First-principles data

r²SCAN gives Y7Co6Sn23 in P-3m1, #164 a ΔEf of -0.36 eV per atom.
r²SCAN+rVV10 predicts that C13H10I2N2O in C2/c, #15 has an oxygen electric field gradient (Vzz) of -12.7 ×10²¹ V/m², an EFG asymmetry parameter η at the O site of 0.81, a magnitude of e²qQ/h at the O site of 7.84 MHz, a highest nuclear quadrupole resonance frequency of oxygen of 2.14 MHz, a nitrogen electric field gradient (Vzz) of -8.89 ×10²¹ V/m² and an EFG asymmetry parameter η at the N site of 0.29.
r²SCAN predicts that PdPtZn6 in P4/mmm, #123 has a ħω_p of 8.10 eV, a vF,rms of 11.5 ×10⁵ m/s, a figure of merit ρ0λ of 8.88 ×10⁻¹⁶ Ω m², a lowest plasma frequency ωp of 8.07 eV, a Drude plasma energy (maximum over directions) of 8.16 eV and a best-axis ρλ of 8.76 ×10⁻¹⁶ Ω m².
r²SCAN+U gives Sr2Co2O5 in Cm, #8 a volume dependence of the magnetic moment, ∂ln m/∂ln V of 0.27 and a bulk modulus of 75.3 GPa.